Computed values

| Crystal | Space group | Theory | Result |
|---|---|---|---|
| Ag2InGaSSe3 | P1 | PET-OMAD-S (machine-learned potential) | unit cell volume (8 atoms) 198.8 Å³ |
| Cr2Fe3Cu5S10 | P1 | r²SCAN | conventional cell volume 350.8 Å³; number of atoms in the cell 20; volume per atom 17.54 Å³ |
| Al12V | Im-3 | PET-OMat-S (machine-learned potential) | cell volume (26 atoms) 434.9 Å³ |
| Pd3PtSr2 | R-3m | r²SCAN | volume of the unit cell (hexagonal axes, 18 atoms) 362.0 Å³ |